Calculated properties

## zircon-type HfO4Si, Vac_Hf-H_i pair
r2SCAN results
charge-state transition level (−1/−3) referenced to the VBM: 0.97 eV

## C3Hf4Nb2Sn3 [C2/c]
r2SCAN results
N(EF) with SOC: 0.37 per eV per atom

## As3Ba2Cd2 [C2/m]
HSE06 results
computed Eg: 0.7 eV

## PSSbSe2 [Cm]
rVV10 results
mean atomic volume: 26 Å^3/atom